First-principles data

Calculations on KRuAlH₆ (#149) with PBEsol yield a unit cell volume (9 atoms) of 101.0 Å³.
With r2SCAN+rVV10, we obtain for Al₂Ge₅O₁₃ (#2) a unit cell volume (Z = 2) of 362.4 Å³.
With EAM (force field), we obtain for TaMo₂ (#139) a unit cell volume (Z = 2) of 97.78 Å³.
With PBEsol, we obtain for CsNaI₂ (#123) a unit cell volume of 188.3 Å³ and a number of formula units Z of 1.
With PBE, we obtain for potassium tetrahydroborate (KBH₄) (#137) a unit cell volume (12 atoms) of 150.7 Å³.
With r2SCAN, we obtain for LaCo₃Si₂ (#74) a unit cell volume of 338.4 Å³ and a number of atoms in the cell of 24.
Calculations on S (P3221) with r2SCAN+D3(BJ) yield a unit cell volume (9 atoms) of 214.4 Å³ and a volume per atom of 23.83 Å³.
With HSE06, we obtain for PbPtWO₆ (#149) a unit cell volume of 127.8 Å³ and a number of atoms in the cell of 9.